{"formula": "zinc chromate", "sg": "Cmcm, #63", "xc": "HSE06, on the structure from r2SCAN", "optical dielectric constant ε_∞ calculated with HSE06": 4.02}
{"formula": "FeGeO3 clinopyroxene", "sg": "C2/c", "xc": "HSE06, on the structure from r2SCAN+U", "optical dielectric constant ε_∞ calculated with HSE06": 3.65}
{"formula": "SnO", "sg": "P31c", "xc": "HSE06, on the structure from r2SCAN+rVV10", "optical dielectric constant ε_∞ calculated with HSE06": 6.96}